1. hexagonal HfNbNi6 (P-6m2): r2SCAN resistivity times mean free path along worst axis 28.8 ×10⁻¹⁶ Ω m²
2. tetragonal tribarium silicate (I4/mcm), V(O), site 4c at 0 0 0: r2SCAN with HSE06 band edges (remark: further charges may be stable) unpaired electrons (charge +2) 0.00, unpaired electrons (charge +1) 1, unpaired electrons (charge 0) 0.00
3. tetragonal Co4Ga3Ge (P4/mmm): r2SCAN (remark: doubtful) formation energy -0.15 eV per atom
4. Pb2HfOS3 (Immm), on the lattice of Ba2HfOS3: r2SCAN (remark: doubtful: two programs disagree under PBEsol; without LO-TO splitting) highest zone-center phonon 356 cm⁻¹
5. cubic IrRu3 (Pm-3m): r2SCAN density of states within about 0.2 eV of the Fermi level 0.887 states/eV per atom, mean Fermi velocity 6.566 10⁵ m/s
6. hexagonal Sc2Ru12P7 (P-6): r2SCAN resistivity rise at 300 K 0.39 % per K, resistivity at 77 K 12 μΩ cm, resistivity of 8nm wire along best of three axes at 300 K 58 μΩ cm, current weighted mean free path at 300 K 3.1 nm, Drude lifetime at 300 K 12 fs, electronic thermal conductivity by Wiedemann Franz at 300 K 7.3 W/(m K)
7. orthorhombic Bi2Ga2Al2O9 (Pbam): r2SCAN bulk modulus 117 GPa
8. trigonal Sc2Pd3Sn (P-3m1): r2SCAN computed band gap with spin-orbit coupling 0.00 eV
9. orthorhombic Ru2AgCu3 (Amm2), +1.5% uniaxial strain along [001]: AM05 density of states within about 0.2 eV of the Fermi level 1.137 states/eV per atom, energy relative to the unstrained cell 1.461 meV/atom, uniaxial stress, positive in tension 2.353 GPa
10. HfTiMnCo (F-43m): r2SCAN interband ε2 (0.5 eV) 52, interband ε2 (0.75 eV) 50, interband ε2 (1 eV) 39, interband ε2 (1.25 eV) 30, interband ε2 (1.5 eV) 26, interband ε2 (2 eV) 25
11. InAs (I4/m): MACE-MPA-0 (machine-learned potential) lowest optical phonon at the zone centre (negative if imaginary) 13.12 cm⁻¹
12. alpha-TeO2 (P41212): r2SCAN (remark: signs depend on the cell's orientation) piezoelectric strain coefficient (d14) 9.3 pC/N; vs observed: piezoelectric coefficient d14 8.13 pC/N (tetragonal 422, single crystal, 298 K)
13. orthorhombic MgZnO2 (Pna21), p-type conduction: r2SCAN with spin–orbit coupling highest power factor over relaxation time (300 K) 18 ×10¹⁰ W/(m K² s), highest power factor over relaxation time (600 K) 33 ×10¹⁰ W/(m K² s), highest power factor over relaxation time (900 K) 37 ×10¹⁰ W/(m K² s)
14. CaSc2Ti2Rh5 (P4/mmm): r2SCAN shear modulus 55 GPa, Young's modulus 146 GPa
15. tetragonal Pd6PtGa (P4/mmm): r2SCAN interband ε2 (3 eV) 11, interband ε2 (5 eV) 5.5
16. CaF2 (Fm-3m), interstitial Ca: DD-RSH-CAM zero phonon line (hole capture at charge +1) 11.75 eV, relaxation energy (hole capture at charge +1) 1.33 eV, mean phonon energy (hole capture at charge +1) 53 meV, lower bound on the Huang Rhys factor (hole capture at charge +1) 25.4, classical barrier to nonradiative capture (hole capture at charge +1) 20.32 eV, emission peak if radiative (hole capture at charge +1) 10.41 eV
17. ZrWB2 (Amm2): r2SCAN elastic constant (C44) 221 GPa, elastic constant (C55) 198 GPa, elastic constant (C66) 231 GPa
18. CuCo5Te8 (F-43m): r2SCAN bulk modulus 73 GPa
19. monoclinic La2Ni2Au3 (C2/m): MACE-MPA-0 (machine-learned potential) (remark: without LO-TO splitting) highest zone-center phonon 145 cm⁻¹
20. tetragonal barium hexafluorophosphate (P-4m2): r2SCAN+rVV10 (remark: has imaginary modes) most imaginary phonon frequency -27 cm-1, highest phonon frequency 952 cm-1, highest longitudinal phonon frequency at gamma 952 cm-1
21. monoclinic AgPbBr3 (Pm): MACE-MPA-0 (machine-learned potential) lowest optical phonon at the zone centre (negative if imaginary) 10.33 cm⁻¹
22. cubic Y2PdAg (Fm-3m): r2SCAN reflectance (450 nm) 27 %, reflectance (550 nm) 46 %, reflectance (633 nm) 49 %, reflectance (650 nm) 50 %
23. hexagonal ScMnSi (P-62m): Meep, on r2SCAN wire-grid extinction ratio at 248 nm 29.0 dB, wire-grid transmittance at 248 nm 44 %
24. rhombohedral Y2ScInS6 (R3), Zr(Y), site 3a at 0 0 0, in the growth that favours it most: r2SCAN with HSE06 band edges (remark: further charges may be stable) formation energy with Fermi level in mid gap -0.25 eV
25. K3Li2F7 (P2/m): HSE06 computed gap of one spin 8.95 eV
26. monoclinic La4GaTe2Se (P2/m): r2SCAN+rVV10 shear modulus 30.6 GPa, Young's modulus 78.3 GPa, Poisson ratio 0.28, density 6.26 g/cm³, hydrostatic bulk modulus 58.7 GPa, universal anisotropy index 2.3
27. tetragonal CuAg4Au4 (I4/mmm): r2SCAN resistivity times mean free path along worst axis 11.1 ×10⁻¹⁶ Ω m²
28. Ba2SrPd4Sn3 (P-4m2), neutral Pd vacancy (site 2 of 3), 30-atom cell, from the pure elements: PBEsol formation energy 1.25 eV
29. SrVI4 (C2/m): r2SCAN+U+rVV10 site moments (V) 2.73 μB
30. monoclinic tantalum diarsenide (100)/perovskite lanthanum lutetium oxide (111) interface: r2SCAN+rVV10 (remark: this method failed a lab check: work of separation) work of separation 1.60 J/m²
31. cubic Cs2NaFeF6 (Fm-3m): PBEsol+DMFT largest lasting moment of a d shell in the paramagnet 4.812 μB, largest instantaneous moment of a d shell 4.829 μB
32. CaIn2SnO6 (R3), at 300 K: r2SCAN median free path (heat carriers) 93 nm, median speed (heat carriers) 3.1 km/s, median lifetime (heat carriers) 23 ps